We ran r²SCAN on rhombohedral Gd8O5N4H2 [R3m] and found that its formation energy is -2.4 eV per atom.
When rhombohedral MgCd(BF4)F3 [R-3] is calculated with r²SCAN+rVV10, the formation energy is -3.1 eV per atom.